Crystal & Symmetry & Theory & √⟨u²⟩ per Cartesian component for Rb at 0 K [Å] & √⟨u²⟩ per Cartesian component for Te at 0 K [Å] \\
\hline
Rb2Te2 & Pbam & r²SCAN+rVV10 & 0.055 & 0.047 \\